First-principles data

crystal & symmetry & functional & unit cell volume (18 atoms) [Å³] \\
\hline
Ba1 O2 Ru2 S4 & C2, #5 & DFT-PBEsol & 355.0 \\